Calculated properties

| compound | space group | method | remark | result |
|---|---|---|---|---|
| CoNi4 | No. 87 | r2SCAN | - | volume of the conventional unit cell 105.5 Å³; number of atoms in the cell 10 |
| Fe6Ga3AlV2 | No. 71 | PBEsol | - | cell volume V (24 atoms) 271.9 Å³ |
| Y4Sc2WO12 | No. 1 | HISS | - | unit cell volume 240.9 Å³; number of atoms in the cell 19 |
| Se | C2/m | PBE+D3(BJ) | - | conventional cell volume (6 atoms) 132.4 Å³ |
| SnGe2SiSe8 | No. 81 | MACE-MPA-0 (machine-learned potential) | - | unit cell volume 356.2 Å³; number of atoms in the cell 12 |
| RbMg2AsS | No. 119 | PET-MAD-S 1.6 (machine-learned potential) | - | volume of the unit cell (Z = 2) 304.2 Å³; volume per atom 30.42 Å³ |
| triclinic silver dimolybdate | - | r2SCAN | - | unit cell volume (22 atoms) 292.4 Å³; volume per atom 13.29 Å³ |
| CuGaCl4 | Pna21 | r2SCAN | - | conventional cell volume (24 atoms) 608.4 Å³; volume per atom 25.35 Å³ |
| Ba5As2OSe | No. 36 | r2SCAN+rVV10 | - | unit cell volume (36 atoms) 1202 Å³ |
| CdScPuO6 | No. 163 | r2SCAN | - | conventional cell volume (Z = 2) 241.4 Å³ |
| CaC2-type barium peroxide | - | LDA | - | unit-cell volume (6 atoms) 94.17 Å³; volume per atom 15.69 Å³ |
| CdMnZnSe3 | Imm2 | PBEsol | not the ground state | unit cell volume (12 atoms) 299.3 Å³; volume per atom 24.94 Å³ |
| calcium gallate | No. 62 | PBEsol | - | conventional cell volume 345.2 Å³; number of formula units Z 4 |
| Mn3Si | Fm-3m | r2SCAN | doubtful: the cells may be in different spin or electronic states, so their differences needn't come from the stated change | volume of the conventional unit cell 172.8 Å³; number of atoms in the cell 16 |
| ilmenite-type cobalt(II) titanate | - | PBEsol | - | unit-cell volume (hexagonal axes) 297.6 Å³; number of atoms in the cell 30 |
| BaMg2P2 | No. 70 | r2SCAN | - | unit cell volume (40 atoms) 1013 Å³; volume per atom 25.32 Å³ |
| BAl4AsSb4 | No. 160 | PET-OMAD-S (machine-learned potential) | - | unit cell volume (hexagonal axes, 30 atoms) 779.1 Å³; volume per atom 25.97 Å³ |
| MoWB | P4/mbm | r2SCAN | - | unit cell volume 146.5 Å³; number of formula units Z 4 |
| Ta3NbC3Si | No. 71 | r2SCAN | - | unit cell volume (Z = 2) 201.3 Å³ |
| Ba2LaTaO6 | No. 12 | r2SCAN | - | conventional cell volume 324.0 Å³; number of formula units Z 2 |
| Na2CoSe2 | Ibam | r2SCAN | - | volume of the unit cell 456.0 Å³; number of atoms in the cell 20 |
| scandium niobate | No. 141 | PBEsol | - | unit cell volume (24 atoms) 308.4 Å³; volume per atom 12.85 Å³ |
| CaHgGe | P63/mmc | PET-MAD-S 1.6 (machine-learned potential) | - | volume of the unit cell (Z = 2) 146.3 Å³ |
| ThAuSi | No. 187 | r2SCAN+rVV10 | - | unit cell volume (Z = 1) 66.15 Å³; volume per atom 22.05 Å³ |
| NbIrP | No. 189 | LDA | - | unit-cell volume (Z = 3) 126.1 Å³; volume per atom 14.02 Å³ |
| bcc antimony | - | SCAN | - | unit-cell volume (2 atoms) 52.51 Å³; volume per atom 26.26 Å³ |
| A15 niobium-germanium | - | LAK | - | unit cell volume (Z = 2) 141.8 Å³ |
| VMn3P4 | Pm | r2SCAN | - | volume of the conventional unit cell 106.6 Å³; number of formula units Z 1 |
| HgZn3Te4 | Amm2 | LDA | - | conventional cell volume 462.5 Å³; number of formula units Z 2 |
| TaSc2Ru3 | No. 123 | HSE06 | - | conventional cell volume 96.16 Å³; number of formula units Z 1 |
| TeAsCl | No. 156 | r2SCAN+D3(BJ) | - | unit cell volume 80.19 Å³; number of atoms in the cell 3 |
| In3AlP4 | P-43m | r2SCAN | - | volume of the unit cell (8 atoms) 194.4 Å³; volume per atom 24.30 Å³ |